First-principles data

Calculations on ordered LaGe0.25Si0.75 in Pmm2 with r2SCAN yield an energy above hull (E_hull) of 15 meV per atom, a cohesion energy of 5.04 eV per atom, a N(EF) of 0.48 per eV per atom, an unrenormalized Sommerfeld coefficient γ0 of 2.26 mJ/(mol K²) and a calculated density of 5.65 g/cc.
Calculations on BaCuIn in Pnma with r2SCAN yield an energy above hull (E_hull) of 110 meV per atom, a cohesion energy of 3.05 eV per atom, a N(EF) of 0.19 per eV per atom, an unrenormalized Sommerfeld coefficient γ0 of 1.38 mJ/(mol K²) and a calculated density of 6.50 g/cc.
Calculations on TaNiP in P-6m2 with PBEsol+DMFT yield a γ of 1.008 mJ/(mol K²).
Calculations on Pt2PdSn in P4/mmm with PBEsol+DMFT yield a γ of 1.608 mJ/(mol K²).
With PBEsol+DMFT, we obtain for NbSe2 in C2/m a γ of 4.809 mJ/(mol K²). Experiment gives NbSe2 (P63/mmc) a Sommerfeld coefficient of 20.49 mJ/(mol K²).
With r2SCAN+rVV10, we obtain for amorphous Ta65Al27Ti8 oxide (remark: a learned potential made the glass) a vibrational entropy at 300 K of 2.21 k_B per atom and a ZPE of 76.8 meV per atom.
With PBEsol+DMFT, we obtain for the (10-10) surface of FeCoSi in P-62m (10.1 Å film) a γ of 52.71 mJ/(mol K²).
Calculations on TaWCo6 in Pmm2 (+2% biaxial strain in the (001) plane) with PBEsol+DMFT yield a γ of 51.000 mJ/(mol K²).
Calculations on TaNb2Fe8Al in P3m1 with r2SCAN yield an energy above hull (E_hull) of 40 meV per atom, a cohesion energy of 5.23 eV per atom, a N(EF) of 0.71 per eV per atom, an unrenormalized Sommerfeld coefficient γ0 of 20.2 mJ/(mol K²), a calculated density of 8.73 g/cc and a formation energy per atom including spin-orbit coupling of -0.085 eV per atom.
Calculations on SrGd2O4 in Pnma with a learned potential, harmonic, at constant volume, without any electrons' part, on a structure that the potential relaxed and DFT didn't yield a constant-volume heat capacity CV at 298 K (MLIP, harmonic approximation) of 149.1 J/(mol K).
With PBEsol+DMFT, we obtain for MgCoCu2B in P4/mmm a γ of 17.870 mJ/(mol K²).
With r2SCAN, we obtain for V6MnFe in P4/mmm an energy above hull (E_hull) of 32 meV per atom, a cohesion energy of 4.56 eV per atom, a N(EF) of 0.78 per eV per atom, an unrenormalized Sommerfeld coefficient γ0 of 14.80 mJ/(mol K²) and a calculated density of 6.80 g/cc.
Calculations on full-Heusler Fe2TaGa with r2SCAN yield an energy above hull (E_hull) of 56 meV per atom, a cohesion energy of 5.18 eV per atom, a N(EF) of 0.40 per eV per atom, an unrenormalized Sommerfeld coefficient γ0 of 3.76 mJ/(mol K²), a calculated density of 11.3 g/cc and a formation energy per atom including spin-orbit coupling of -0.152 eV per atom.
With r2SCAN, we obtain for CaAu4Al4 in P42/nmc an energy above hull (E_hull) of 73 meV per atom, a cohesion energy of 3.88 eV per atom, a N(EF) of 0.32 per eV per atom, an unrenormalized Sommerfeld coefficient γ0 of 6.84 mJ/(mol K²), a calculated density of 8.98 g/cc and a formation energy per atom including spin-orbit coupling of -0.557 eV per atom.
Calculations on YTe in P63/mmc with r2SCAN+rVV10 yield an energy above hull (E_hull) of 62 meV per atom, a cohesion energy of 4.94 eV per atom, a N(EF) of 0.25 per eV per atom, an unrenormalized Sommerfeld coefficient γ0 of 1.16 mJ/(mol K²), a calculated density of 6.14 g/cc and a formation energy per atom including spin-orbit coupling of -1.508 eV per atom.
Calculations on Ta8ZrNb in P-1 with PBEsol+DMFT yield a γ of 37.94 mJ/(mol K²).